DFT results

According to hybrid DFT (HSE06), Cu2CdGeSeTe3 (space group Cm) has a conventional cell volume (16 atoms) of 438.3 Å³ and a volume per atom of 27.39 Å³.
According to SevenNet-0+D3(BJ) (machine-learned potential), GaInO3 (space group Cm) has a unit-cell volume (20 atoms) of 245.6 Å³.
According to DFT (r2SCAN), Zr2GaC (space group R-3m) has a cell volume (hexagonal axes, Z = 3) of 202.2 Å³ and a volume per atom of 16.85 Å³.
At the r2SCAN+rVV10 level, SrBeH4 (space group I41/amd) shows a unit cell volume (24 atoms) of 251.5 Å³.
At the r2SCAN+rVV10 level, CH6F6N3P (space group R-3m) shows a volume of the conventional unit cell (hexagonal axes) of 902.7 Å³ and a number of atoms in the cell of 102.
According to DFT (PBEsol), K2PdF3Cl (space group Amm2) has a unit cell volume of 275.9 Å³, a number of formula units Z of 2 and a volume per atom of 19.70 Å³.
According to PET-OMAD-S (machine-learned potential), In3AlSbP3 (space group Pmm2) has a cell volume V of 209.0 Å³ and a number of formula units Z of 1.
At the DFT (r2SCAN) level, monoclinic Ag2CO3 shows a unit-cell volume (12 atoms) of 150.1 Å³ and a volume per atom of 12.51 Å³.
According to DFT (r2SCAN), LiCa3C20 (space group Pmmm) has a volume of the unit cell of 242.4 Å³, a number of formula units Z of 1 and a volume per atom of 10.10 Å³.
At the DFT (r2SCAN) level, Be2PbGeP4 (space group I-4) shows a conventional cell volume of 306.6 Å³ and a number of formula units Z of 2.
According to DFT (r2SCAN), SnMg3SeTe3 (space group Pmm2) has a unit cell volume (8 atoms) of 277.3 Å³.
According to DFT (r2SCAN), AgAl (space group Cmcm) has a volume of the unit cell of 133.6 Å³ and a number of atoms in the cell of 8.
At the SCAN level, YbFCl (space group P4/nmm) shows a volume of the unit cell (6 atoms) of 92.82 Å³ and a volume per atom of 15.47 Å³.
At the DFT (PBEsol) level, Rb2CaMgSb2 (space group P-4m2) shows a volume of the unit cell of 217.7 Å³, a number of formula units Z of 1 and a volume per atom of 36.28 Å³.
At the r2SCAN+rVV10 level, Pb3OSeS (space group P21/m) shows a cell volume V of 297.5 Å³ and a number of formula units Z of 2.
At the DFT (LDA) level, half-Heusler TiNiSn (space group F-43m) shows a volume of the conventional unit cell of 195.5 Å³ and a number of atoms in the cell of 12.
According to r2SCAN+rVV10, Ac3Ge2C12 (space group P-3m1) has a cell volume V (17 atoms) of 260.6 Å³.
At the DFT (PBE) level, ordered GaP0.6As0.4 (space group R3m) shows a volume of the conventional unit cell (hexagonal axes, 30 atoms) of 658.8 Å³.
According to DFT (LDA), fluorite-type Al2Cu (space group Fm-3m) has a volume of the unit cell of 184.4 Å³ and a number of formula units Z of 4.
At the DFT (PBEsol) level, Ga2SbNAs2 (space group P3m1) shows a conventional cell volume (Z = 2) of 227.1 Å³.
According to r2SCAN+rVV10, CaTe2O5 (space group Pbcn) has a unit cell volume (Z = 4) of 546.6 Å³ and a volume per atom of 17.08 Å³.
According to SevenNet-l3i5 (machine-learned potential), Zr3O (space group R-3c) has a cell volume (hexagonal axes, 24 atoms) of 436.7 Å³.
According to DFT (PBEsol), Y3PSb2 (space group C2/m) has a cell volume V of 314.4 Å³, a number of atoms in the cell of 12 and a volume per atom of 26.20 Å³.
According to r2SCAN+U, Mn13O16(PO4)2 (space group I212121) has a unit cell volume (Z = 4) of 1669 Å³ and a volume per atom of 10.70 Å³.
At the DFT (r2SCAN) level, InBNSb (space group P3m1) shows a cell volume of 69.58 Å³ and a number of formula units Z of 1.
According to SevenNet-0 (machine-learned potential), NiAg (space group P4/mmm) has a unit cell volume (2 atoms) of 28.39 Å³.
According to DFT (r2SCAN), ZnSnAsSb (space group R3m) has a cell volume V (hexagonal axes) of 339.7 Å³ and a number of atoms in the cell of 12.
According to DFT (PBEsol), Ti2HfCN2 (space group C2) (remark: doubtful: it relaxed to a cell whose proportions differ from the given one's by over 8%) has a unit cell volume (12 atoms) of 123.4 Å³.
According to PET-OMat-S (machine-learned potential), Sn3As4 (space group P-43m) has a unit cell volume (7 atoms) of 203.7 Å³.
According to DFT (r2SCAN), Mg2Ni3Ga2 (space group R-3m) has a volume of the conventional unit cell (hexagonal axes) of 295.5 Å³, a number of atoms in the cell of 21 and a volume per atom of 14.07 Å³.
At the r2SCAN+U level, TiTa2O3 (space group P4/mmm) shows a unit cell volume of 72.12 Å³, a number of atoms in the cell of 6 and a volume per atom of 12.02 Å³.
According to hybrid DFT (HSE06), Cu2ZnSiTe2Se2 (space group C2) has a unit-cell volume (Z = 2) of 385.6 Å³.